Calculated properties

[r²SCAN with HSE06 band edges] SrCa4O5 [C2/m], Mn_{Ca}, 4i site at (0.4, 0, 0.6), under the growth conditions most favorable for the defect: defect formation energy at the valence band maximum (q = +2) = -3.48 eV, defect formation energy at the valence band maximum (q = +1) = -1.81 eV, defect formation energy at the valence band maximum (q = -1) = 6.04 eV
[r2SCAN] Ca2Ni [Cmcm]: ρ × λ (worst axis) = 37.0 ×10⁻¹⁶ Ω m²
[r2SCAN] La8Nb7O22 [Ccc2]: minimum niobium–oxygen bond distance d_min = 2.10 Å, minimum lanthanum–oxygen bond distance d_min = 2.39 Å
[r²SCAN+rVV10] C13H10N4O4 [P-1]: number of electrons in occupied 2p states per N atom = 2.7, centre of gravity of the occupied N 2p states with respect to the top of the valence band = -6.09 eV
[HSE06] Cu2ZnSiSe2S2 [Fmm2], (0 1 0) surface plane, top layer half a plane of Cu, then Se, from the bulk band edges: surface electron affinity χ = 4.02 eV
[r2SCAN] ZnO2 [Pa-3], -0.5% isotropic strain within the (110) plane: lowest q = 0 optical phonon frequency ν_opt (minus sign if imaginary) = 131.3 cm-1, average electronic part of the relative permittivity = 3.791, directionally averaged long-wavelength refractive index = 1.947
[r2SCAN] RhPdAs [F-43m]: mean atoms-in-molecules (AIM) basin volume for Rh = 17.1 Å^3, mean atoms-in-molecules (AIM) basin volume for Pd = 16.7 Å^3, mean atoms-in-molecules (AIM) basin volume for As = 14.2 Å^3
[r²SCAN + spin-orbit coupling] ZrMn2 [R-3m]: magnetocrystalline anisotropy coefficient = -1.43 MJ/m³, magneto-crystalline anisotropy energy E_MCA = -0.22 meV per magnetic atom, spin contribution to the magnetization = 0.50 T
[MACE-MPA-0 (machine-learned potential)] Na2CdGeO4 [I-4] (remark: without LO-TO splitting): ω_max(Γ) = 685 cm-1
[HSE06] Sr2Ca(AsO4)2 [R-3m]: optical permittivity ε_opt = 3.07, refractive index n = 1.75, birefringence δ = 0.020, sub-bandgap reflectance = 0.075, αel = 17.2 Å³ per formula unit
[HSE06] Sr3Sc(BO3)3 [R-3]: calculated smallest valence-to-conduction band separation at the same k-point = 6.73 eV, calculated band gap in the presence of spin-orbit coupling = 6.67 eV
[r²SCAN+rVV10] C11H12ClN3S2 [P-1]: pressure coefficient of the band gap dE_g/dP = -85.5 meV/GPa, calculated slope of Eg versus the natural logarithm of volume = 0.98 eV, calculated hydrostatic deformation potential of the lowest direct gap (dE/d ln V) = 0.77 eV, K = 11.5 GPa
[r²SCAN+rVV10] AsSBr [P21/c]: splitting of the top two valence bands = 0.15 eV
[r2SCAN] Ni8AlAs2 [Immm]: minimum nickel–arsenic bond distance d_min = 2.36 Å, minimum nickel–aluminum bond distance d_min = 2.44 Å
[r²SCAN+rVV10 with HSE06 band edges] tetragonal AlInP2 (100) [zincblende (110)]/monoclinic As2Te3 (201): valence band offset Ev(AlInP2) − Ev(As2Te3) = -0.42 eV, conduction band offset Ec(AlInP2) − Ec(As2Te3) = 1.10 eV
[r2SCAN] Y6Rh2Ga [Immm]: average Bader charge of Y = 1.16 e, average Bader charge of Rh = -2.35 e, average Bader charge of Ga = -2.28 e
[r²SCAN+rVV10] film of orthorhombic TlI (001) on hexagonal BN (0001): ideal work of separation (W_sep) = 0.276 J/m^2, minimum atom–atom distance between film and substrate = 3.50 Å, interface dipole barrier = 0.337 eV
[HSE06] Ag2CdSiSeTe3 [Cm], (0 1 0) surface plane, d_slab = 8.8 Å: surface formation energy = 0.31 J/m^2
[r2SCAN] VCrMn2 [Fm-3m]: reflectance dip wavelength = 400 nm, reflectivity at the dip = 45 %
[r2SCAN] BaCu13 [Fm-3c]: dNN(Cu–Cu) = 2.47 Å, minimum barium–copper bond distance d_min = 3.40 Å
[r2SCAN] Ca8PtIn2 [C2/m]: optical reflectivity R at 450 nm = 50 %, optical reflectivity R at 550 nm = 54 %, optical reflectivity R at 633 nm = 58 %, optical reflectivity R at 650 nm = 58 %
[LDA] MgYCuP2 [P3m1], In_{Mg}, 1/9 substitution (remark: doubtful: it includes the strain energy of another functional's geometry): energy of substitution = 1.68 eV
[r²SCAN + spin-orbit coupling] Sr2Nb2O7 [Cmcm], electrons: maximum PF/τ at 600 K with a Seebeck coefficient of at least 100 μV/K in magnitude = 9.1 ×10¹⁰ W/(m K² s)
[r2SCAN] SrIrP [P2_13]: optical reflectivity R at 450 nm = 53 %, optical reflectivity R at 550 nm = 51 %, optical reflectivity R at 633 nm = 40 %, optical reflectivity R at 650 nm = 40 %